Compound; Space group; Functional; γ_el [mJ/(mol K²)]
Ti3Ge; No. 223; PBEsol+DMFT; 17.652